First-principles data

With r²SCAN, we obtain for La3Sc2AlO9 (P-1) an E_f of -3.75 eV/atom.
Calculations on Ag4As (I4/m) with r²SCAN yield an E_f of 0.09 eV/atom.
With r²SCAN+U, we obtain for Na2CeNiF8 (P-1) an E_f of -3.19 eV/atom.
Calculations on lithium perchlorate (LiClO4) (Pnma) with B3LYP yield an E_f of -0.49 eV/atom. As measured, LiClO4 (Pnma) has a formation enthalpy of -380.7 kJ/mol (298 K).
Calculations on Li2YRhO4 (P2/m) with PBEsol yield an E_f of -2.12 eV/atom.
With r²SCAN, we obtain for Cs2BaP4O12 (I-4) an E_f of -2.59 eV/atom.
With optB88-vdW, we obtain for α-arsenic tritelluride (C2/m) an E_f of -0.01 eV/atom. When As2Te3 (C2/m) is measured, the formation enthalpy is -37.7 kJ/mol (monoclinic, 298.15 K).
Calculations on AlMo5 (Cmmm) with HSE06 yield an E_f of -0.05 eV/atom.
With r²SCAN+rVV10, we obtain for HfSbSe4 (C2/m) (no spin) an E_f of -0.86 eV/atom.
With PET-OMat-S (machine-learned potential), we obtain for Cu3AsS3Se (Aem2) an E_f of -0.20 eV/atom.
With r²SCAN, we obtain for Au2InCuSb2 (R3m) an E_f of 0.00 eV/atom.
With LDA, we obtain for Ge2N2O (Cmc2_1) (remark: doubtful: it includes the strain energy of another functional's geometry) an E_f of -0.79 eV/atom.
With r²SCAN, we obtain for Ca2YTaO6 (I4/m) an E_f of -3.39 eV/atom.
Calculations on Nb3Ru (Fm-3m) with SCAN+rVV10 yield an E_f of -0.27 eV/atom.
Calculations on Mg2IrZn (Cmcm) with r²SCAN yield an E_f of -0.41 eV/atom.
Calculations on Sr4Pd2Pt (R-3m) with r²SCAN yield an E_f of -0.58 eV/atom.
Calculations on Mg10N (C2/m) with r²SCAN yield an E_f of -0.12 eV/atom.
With r²SCAN, we obtain for Sc4ZnGa (C2/m) an E_f of -0.36 eV/atom.
With r²SCAN, we obtain for AuInGa2O6 (P2/m) an E_f of -1.47 eV/atom.
Calculations on Ba2Pt3 (R-3m) with r²SCAN yield an E_f of -0.81 eV/atom.
With SCAN+rVV10, we obtain for Zn4SSe2Te (I-42m) an E_f of -0.72 eV/atom.
Calculations on OsAsS (Pbca) with r²SCAN+rVV10 yield an E_f of -0.42 eV/atom.
Calculations on Nb2Co3Ge (P6_3/mmc) with LDA (remark: doubtful: it includes the strain energy of another functional's geometry) yield an E_f of -0.41 eV/atom.
Calculations on CuIn2AsTe2 (I-4m2) with GAM (remark: doubtful: it includes the strain energy of another functional's geometry) yield an E_f of -0.12 eV/atom.
Calculations on Zr6PdP2 (P-62m) with r²SCAN yield an E_f of -0.88 eV/atom.
Calculations on CaRhAs (P4_2/mmc) with TPSS yield an E_f of -0.23 eV/atom.
With r²SCAN, we obtain for ScIrSi (Pnma) an E_f of -1.23 eV/atom.
Calculations on Y2AlTe (Cmcm) with r²SCAN+rVV10 yield an E_f of -1.07 eV/atom.
Calculations on defect wurtzite C2HN3 with r²SCAN yield an E_f of 0.25 eV/atom.
Calculations on hexavanadium tridecaoxide (V6O13) (C2/m) with vdW-DF-cx yield an E_f of -2.45 eV/atom. Experiment gives it a formation enthalpy of -1062 kcal/mol (298 K).
Calculations on Sr2As2O2Te3 (C2/m) with PBEsol+D3(BJ) (remark: doubtful: it includes the strain energy of another functional's geometry) yield an E_f of -1.31 eV/atom.
With r²SCAN, we obtain for LaMgZn (P-6m2) an E_f of -0.20 eV/atom.